Calculated properties

Calculations on orthorhombic CuSb₂ (space group Pnnm) with DFT-r2SCAN (remark: with most of the surface rearranged) yield a mean surface energy of the equilibrium shape of 0.46 J/m², a share of the equilibrium shape on its main form of face of 31 %, a flatness of the equilibrium shape of 1.11, an elongation of the equilibrium shape of 1.03, a sphericity of the equilibrium shape of 0.93 and a formation energy of a 5 nm particle of 0.173 eV per atom.

Calculations on hexagonal V₁₅N₁₆ (space group P-6m2) with DFT-r2SCAN yield a mean surface energy of the equilibrium shape of 1.15 J/m², a share of the equilibrium shape on its main form of face of 73 % and an elongation of the equilibrium shape of 1.

With DFT-r2SCAN, we obtain for rhombohedral Ti₅K₂N₇ (space group R-3m) (face: (0 1 14)) a mean surface energy of the equilibrium shape of 0.81 J/m², a share of the equilibrium shape on its main form of face of 74 %, a flatness of the equilibrium shape of 1.45, an elongation of the equilibrium shape of 1, a sphericity of the equilibrium shape of 0.83 and a formation energy of a 5 nm particle of -1.397 eV per atom.

With DFT-r2SCAN, we obtain for tetragonal InBaAs (space group P4/nmm) a mean surface energy of the equilibrium shape of 0.30 J/m², a share of the equilibrium shape on its main form of face of 70 %, a flatness of the equilibrium shape of 1, an elongation of the equilibrium shape of 1.19, a sphericity of the equilibrium shape of 0.80 and a formation energy of a 5 nm particle of -0.793 eV per atom.